DFT results

At the GFN1-xTB (tight binding) level, Al$_{6}$P$_{5}$Sb (Pmm2) shows a unit cell volume (12 atoms) of 263.1 Å³.

At the DFT (PBEsol) level, CaSbO$_{3}$ (C2/m) shows a cell volume V of 269.8 Å³ and a number of atoms in the cell of 20.